Simulation summary

TlCuSe in P4/nmm; r2SCAN+rVV10; net magnetization 0.00 μ_B/atom
RbGeF₃ in Amm2; r2SCAN; net magnetization 0.00 μ_B/atom
CsFe₂Sb₂ in Cmcm; r2SCAN; net magnetization 0.00 μ_B/atom
LuYO2I2 in P4mm; rev-vdW-DF2; net magnetization 0.00 μ_B/atom
MnPu₂N₃ in Immm; r2SCAN; net magnetization 0.99 μ_B/atom
LiMgF₃ in R-3; r2SCAN; net magnetization 0.00 μ_B/atom
antimony trioxide in P321; r2SCAN+rVV10; net magnetization 0.00 μ_B/atom
Hf2AsTe in R3m; r2SCAN; net magnetization 0.00 μ_B/atom
Cs4SnSeCl4 in P21/m; r2SCAN+rVV10; net magnetization 0.00 μ_B/atom
Yb₃AuIn₃Ge₂ in P-62m; r2SCAN; net magnetization 0.00 μ_B/atom
BaSr(ClO₄)Cl₃ in Pmn2₁; r2SCAN; net magnetization 0.00 μ_B/atom
CuN2I in Pmma; r2SCAN; net magnetization 0.00 μ_B/atom
Cs₂PtP₂ in I4/mmm; r2SCAN; net magnetization 0.00 μ_B/atom
Na2CdSe2 in P2/m; r2SCAN+rVV10; net magnetization 0.00 μ_B/atom
La2MgFeO6 in I4/m; PBE; net magnetization 0.20 μ_B/atom
Ba₂SbI in R-3m; r2SCAN+rVV10; net magnetization 0.00 μ_B/atom
GdRuAl in Cmcm; r2SCAN; net magnetization 2.25 μ_B/atom
lithium aluminate in Fmm2; r2SCAN; net magnetization 0.00 μ_B/atom
Nb₃WS₈ in R3m; optB86b-vdW; net magnetization 0.00 μ_B/atom
ammonium fluoride in P6₃mc; HSE06; net magnetization 0.00 μ_B/atom
Co₇Mo₉N₁₆ in P-3m1; r2SCAN (remark: the magnetic order is undecided); net magnetization 0.12 μ_B/atom
AgReO4 in P-1; r2SCAN; net magnetization 0.00 μ_B/atom
ScZnAl in R-3m; PBE; net magnetization 0.00 μ_B/atom
Ac₂ThN₂ in P-3m1; r2SCAN; net magnetization 0.29 μ_B/atom
LiTcO(PO₄) in Cmme; r2SCAN; net magnetization 0.00 μ_B/atom
BaMg2CoH8 in R-3m; r2SCAN+rVV10; net magnetization 0.00 μ_B/atom
Be₂I₃Cl in C2; r2SCAN+rVV10; net magnetization 0.00 μ_B/atom
ScAlSi₂ in P-3m1; r2SCAN; net magnetization 0.00 μ_B/atom
EuMg₂As₂ in P-3m1; PBE; net magnetization 1.40 μ_B/atom
GeSb₂ in Pnma; r2SCAN; net magnetization 0.00 μ_B/atom
MnPBr in Pca2₁; LDA (remark: not the ground state); net magnetization 0.33 μ_B/atom
K₂MnPdBr₆ in P2₁/c; r2SCAN+U+rVV10; net magnetization 0.00 μ_B/atom